In the lab, Mo2BC (Cmcm) shows a Sommerfeld coefficient of 8.48 mJ/(mol K²) (complex orthorhombic, nominal composition) and a density of 8.74 g/cm³ (from unit cell).
Task: estimate the r2SCAN meta-GGA result for molybdenum borocarbide (Mo₂BC) in Cmcm.
Answer: energy above hull (E_hull) 63 meV per atom, cohesive energy 6.55 eV per atom, density of states at the Fermi level 0.36 per eV per atom, unrenormalized Sommerfeld coefficient γ0 3.44 mJ/(mol K²) and ρ 8.63 g/cm^3

Task: estimate the r2SCAN meta-GGA result for Cr₂FePt₉ intermetallic in P4/mmm.
Answer: energy above hull (E_hull) 0.0 meV per atom, cohesive energy 5.55 eV per atom, density of states at the Fermi level 1.03 per eV per atom, unrenormalized Sommerfeld coefficient γ0 29.0 mJ/(mol K²), ρ 17.95 g/cm^3 and ΔHf (incl. SOC) -0.308 eV per atom

Q: What does r2SCAN meta-GGA give for Ta₃Fe₂₀B₆ (tantalum iron boride) in Fm3̄m?
A: The energy above hull (E_hull) is 79 meV per atom, the cohesive energy is 5.50 eV per atom, the density of states at the Fermi level is 0.50 per eV per atom, the unrenormalized Sommerfeld coefficient γ0 is 34.5 mJ/(mol K²), the ρ is 9.22 g/cm^3 and the ΔHf (incl. SOC) is -0.183 eV per atom.

Q: What does r2SCAN meta-GGA give for HfMnRu₂ intermetallic in Fm3̄m?
A: The energy above hull (E_hull) is 51 meV per atom, the cohesive energy is 5.99 eV per atom, the density of states at the Fermi level is 0.64 per eV per atom, the unrenormalized Sommerfeld coefficient γ0 is 6.00 mJ/(mol K²), the ρ is 11.83 g/cm^3 and the ΔHf (incl. SOC) is -0.445 eV per atom.

Q: What does r2SCAN meta-GGA give for Y₄Rh₂IrCu intermetallic in P4/mmm?
A: The energy above hull (E_hull) is 41 meV per atom, the cohesive energy is 5.51 eV per atom, the density of states at the Fermi level is 0.52 per eV per atom, the unrenormalized Sommerfeld coefficient γ0 is 9.84 mJ/(mol K²), the ρ is 8.42 g/cm^3 and the ΔHf (incl. SOC) is -0.707 eV per atom.

Q: What does r2SCAN meta-GGA give for Sc2AgZn in Cmcm?
A: The energy above hull (E_hull) is 6 meV per atom, the cohesive energy is 3.43 eV per atom, the density of states at the Fermi level is 0.68 per eV per atom, the unrenormalized Sommerfeld coefficient γ0 is 6.44 mJ/(mol K²) and the ρ is 5.68 g/cm^3.

Q: What does r2SCAN meta-GGA give for Co₄PdPt₅ intermetallic in P4/mmm?
A: The energy above hull (E_hull) is 1 meV per atom, the cohesive energy is 5.28 eV per atom, the density of states at the Fermi level is 0.73 per eV per atom, the unrenormalized Sommerfeld coefficient γ0 is 17.1 mJ/(mol K²), the ρ is 15.98 g/cm^3 and the ΔHf (incl. SOC) is -0.124 eV per atom.

Q: What does r2SCAN meta-GGA give for HfFe₆Ge₆ (hafnium iron germanide) in Immm?
A: The energy above hull (E_hull) is 17 meV per atom, the cohesive energy is 4.59 eV per atom, the density of states at the Fermi level is 0.39 per eV per atom, the unrenormalized Sommerfeld coefficient γ0 is 11.8 mJ/(mol K²), the ρ is 8.77 g/cm^3 and the ΔHf (incl. SOC) is -0.156 eV per atom.

Q: What does r2SCAN meta-GGA give for Ru₂CrSb (ruthenium chromium antimonide) in Fm3̄m?
A: The energy above hull (E_hull) is 4 meV per atom, the cohesive energy is 4.76 eV per atom, the density of states at the Fermi level is 0.77 per eV per atom, the unrenormalized Sommerfeld coefficient γ0 is 7.24 mJ/(mol K²), the ρ is 10.44 g/cm^3 and the ΔHf (incl. SOC) is -0.097 eV per atom.

Q: What does r2SCAN meta-GGA give for Al₂CuGaIr₂Ti₃ in Amm2?
A: The energy above hull (E_hull) is 28 meV per atom, the cohesive energy is 5.44 eV per atom, the density of states at the Fermi level is 0.27 per eV per atom, the unrenormalized Sommerfeld coefficient γ0 is 5.85 mJ/(mol K²), the ρ is 8.92 g/cm^3 and the ΔHf (incl. SOC) is -0.745 eV per atom.

In the lab, AgF (Fm-3m) shows a cohesive energy of 136 kcal/mol (six-coordinate structure) and a density of 7.076 g/cm³ (293 K).
Task: estimate the r2SCAN meta-GGA result for B2 silver monofluoride (AgF).
Answer: energy above hull (E_hull) 0.0 meV per atom, cohesive energy 3.02 eV per atom, density of states at the Fermi level 0.018 per eV per atom, unrenormalized Sommerfeld coefficient γ0 0.08 mJ/(mol K²) and ρ 7.99 g/cm^3

Q: What does r2SCAN meta-GGA give for Ti2Ni2Ir2ZnAl in P-4m2?
A: The energy above hull (E_hull) is 11 meV per atom, the cohesive energy is 5.48 eV per atom, the density of states at the Fermi level is 0.49 per eV per atom, the unrenormalized Sommerfeld coefficient γ0 is 9.20 mJ/(mol K²), the ρ is 10.7 g/cm^3 and the ΔHf (incl. SOC) is -0.726 eV per atom.

Task: estimate the r2SCAN meta-GGA result for Ba5Al5Pb in P-6m2.
Answer: energy above hull (E_hull) 0.0 meV per atom, cohesive energy 3.25 eV per atom, density of states at the Fermi level 0.33 per eV per atom, unrenormalized Sommerfeld coefficient γ0 8.5 mJ/(mol K²), ρ 4.74 g/cm^3 and ΔHf (incl. SOC) -0.443 eV per atom

Task: estimate the r²SCAN+rVV10 result for Cl₆Se₄Yb in P1̄.
Answer: energy above hull (E_hull) 96 meV per atom, cohesive energy 2.86 eV per atom, density of states at the Fermi level 0.46 per eV per atom, unrenormalized Sommerfeld coefficient γ0 12.0 mJ/(mol K²), ρ 3.79 g/cm^3 and ΔHf (incl. SOC) -0.970 eV per atom

Task: estimate the r2SCAN meta-GGA result for Y₄PtZn₃ intermetallic in P4/mmm.
Answer: energy above hull (E_hull) 18 meV per atom, cohesive energy 3.94 eV per atom, density of states at the Fermi level 0.70 per eV per atom, unrenormalized Sommerfeld coefficient γ0 13.28 mJ/(mol K²), ρ 6.98 g/cm^3 and ΔHf (incl. SOC) -0.614 eV per atom

Task: estimate the r2SCAN meta-GGA result for FeRhIr₂ intermetallic in I4/mmm.
Answer: energy above hull (E_hull) 36 meV per atom, cohesive energy 6.18 eV per atom, density of states at the Fermi level 0.71 per eV per atom, unrenormalized Sommerfeld coefficient γ0 6.76 mJ/(mol K²), ρ 16.51 g/cm^3 and ΔHf (incl. SOC) -0.098 eV per atom

Task: estimate the r2SCAN meta-GGA result for ordered HfGa₀.₅Al₀.₅ in P2₁/m.
Answer: energy above hull (E_hull) 39 meV per atom, cohesive energy 5.29 eV per atom, density of states at the Fermi level 0.52 per eV per atom, unrenormalized Sommerfeld coefficient γ0 2.44 mJ/(mol K²), ρ 10.19 g/cm^3 and ΔHf (incl. SOC) -0.501 eV per atom

Task: estimate the r²SCAN+rVV10 result for NiCo₂Nb₄Se₁₂ (nickel cobalt niobium selenide) in C2/m.
Answer: energy above hull (E_hull) 3 meV per atom, cohesive energy 4.70 eV per atom, density of states at the Fermi level 0.16 per eV per atom, unrenormalized Sommerfeld coefficient γ0 7.2 mJ/(mol K²) and ρ 6.22 g/cm^3

Q: What does r2SCAN meta-GGA give for C₂P₂TiV₃ in P3m1?
A: The energy above hull (E_hull) is 0.0 meV per atom, the cohesive energy is 5.97 eV per atom, the density of states at the Fermi level is 0.35 per eV per atom, the unrenormalized Sommerfeld coefficient γ0 is 6.72 mJ/(mol K²) and the ρ is 5.23 g/cm^3.

Task: estimate the r²SCAN+rVV10 result for Rb₄Ag₃Cl₁₀ (rubidium silver chloride) in I4/mmm.
Answer: energy above hull (E_hull) 4 meV per atom, cohesive energy 3.00 eV per atom, density of states at the Fermi level 0.26 per eV per atom, unrenormalized Sommerfeld coefficient γ0 10.4 mJ/(mol K²) and ρ 3.68 g/cm^3

Task: estimate the r²SCAN+rVV10 result for Sr₂MgAg₃Bi₄ intermetallic in P4̄m2.
Answer: energy above hull (E_hull) 71 meV per atom, cohesive energy 2.98 eV per atom, density of states at the Fermi level 0.13 per eV per atom, unrenormalized Sommerfeld coefficient γ0 3.1 mJ/(mol K²), ρ 7.94 g/cm^3 and ΔHf (incl. SOC) -0.415 eV per atom

Q: What does r2SCAN meta-GGA give for FePt₄Au intermetallic in P4/mmm?
A: The energy above hull (E_hull) is 85 meV per atom, the cohesive energy is 5.26 eV per atom, the density of states at the Fermi level is 0.60 per eV per atom, the unrenormalized Sommerfeld coefficient γ0 is 8.46 mJ/(mol K²), the ρ is 18.82 g/cm^3 and the ΔHf (incl. SOC) is -0.118 eV per atom.

Task: estimate the r2SCAN meta-GGA result for YAuSb2 in P4/nmm.
Answer: energy above hull (E_hull) 65 meV per atom, cohesive energy 3.87 eV per atom, density of states at the Fermi level 0.31 per eV per atom, unrenormalized Sommerfeld coefficient γ0 2.88 mJ/(mol K²), ρ 9.07 g/cm^3 and ΔHf (incl. SOC) -0.713 eV per atom

Task: estimate the r²SCAN+rVV10 result for Ba2SrAs in R3m.
Answer: energy above hull (E_hull) 82 meV per atom, cohesive energy 3.15 eV per atom, density of states at the Fermi level 0.37 per eV per atom, unrenormalized Sommerfeld coefficient γ0 3.44 mJ/(mol K²) and ρ 3.41 g/cm^3

Q: What does r2SCAN meta-GGA give for Mg₄Rh intermetallic in I4/m?
A: The energy above hull (E_hull) is 9 meV per atom, the cohesive energy is 2.74 eV per atom, the density of states at the Fermi level is 0.32 per eV per atom, the unrenormalized Sommerfeld coefficient γ0 is 3.75 mJ/(mol K²) and the ρ is 3.51 g/cm^3.

Q: What does r²SCAN+rVV10 give for La4SbSe3 in I4/mmm?
A: The energy above hull (E_hull) is 16 meV per atom, the cohesive energy is 5.55 eV per atom, the density of states at the Fermi level is 0.53 per eV per atom, the unrenormalized Sommerfeld coefficient γ0 is 9.92 mJ/(mol K²), the ρ is 6.35 g/cm^3 and the ΔHf (incl. SOC) is -2.075 eV per atom.

Q: What does r2SCAN meta-GGA give for ScZrTa₂C₄ (scandium zirconium tantalum carbide) in I4/mmm?
A: The energy above hull (E_hull) is 39 meV per atom, the cohesive energy is 7.85 eV per atom, the density of states at the Fermi level is 0.19 per eV per atom, the unrenormalized Sommerfeld coefficient γ0 is 3.52 mJ/(mol K²), the ρ is 9.64 g/cm^3 and the ΔHf (incl. SOC) is -0.832 eV per atom.

Q: What does r2SCAN meta-GGA give for ScNi₁₅Zn₄ intermetallic in P4/mmm?
A: The energy above hull (E_hull) is 36 meV per atom, the cohesive energy is 4.14 eV per atom, the density of states at the Fermi level is 0.65 per eV per atom, the unrenormalized Sommerfeld coefficient γ0 is 30.6 mJ/(mol K²) and the ρ is 8.72 g/cm^3.

Q: What does r2SCAN meta-GGA give for CaAg₅Al₇ intermetallic in Imm2?
A: The energy above hull (E_hull) is 13 meV per atom, the cohesive energy is 3.35 eV per atom, the density of states at the Fermi level is 0.24 per eV per atom, the unrenormalized Sommerfeld coefficient γ0 is 7.3 mJ/(mol K²) and the ρ is 5.55 g/cm^3.

Task: estimate the r2SCAN meta-GGA result for Ca₃Zn₂P₄ (calcium zinc phosphide) in C2/m.
Answer: energy above hull (E_hull) 27 meV per atom, cohesive energy 3.54 eV per atom, density of states at the Fermi level 0.06 per eV per atom, unrenormalized Sommerfeld coefficient γ0 1.35 mJ/(mol K²) and ρ 3.41 g/cm^3

Q: What does r2SCAN meta-GGA give for MgVCoRu intermetallic in F4̄3m?
A: The energy above hull (E_hull) is 104 meV per atom, the cohesive energy is 4.45 eV per atom, the density of states at the Fermi level is 0.19 per eV per atom, the unrenormalized Sommerfeld coefficient γ0 is 1.76 mJ/(mol K²) and the ρ is 7.53 g/cm^3.

Q: What does r2SCAN meta-GGA give for Pt₆Ge₅ (platinum germanide) in P2₁/m?
A: The energy above hull (E_hull) is 5 meV per atom, the cohesive energy is 5.32 eV per atom, the density of states at the Fermi level is 0.18 per eV per atom, the unrenormalized Sommerfeld coefficient γ0 is 4.7 mJ/(mol K²), the ρ is 13.97 g/cm^3 and the ΔHf (incl. SOC) is -0.419 eV per atom.